DFT results

yttrium copper oxide YCu2O4 (C2/c, monoclinic) | r2SCAN+U with independent particles and r2SCAN+U's gap | difference in optical absorption threshold between polarizations: 0.22 eV | electronic contribution to the relative permittivity at the independent-particle level: 7.82 | absorption coefficient at 589 nm: 13.26 per μm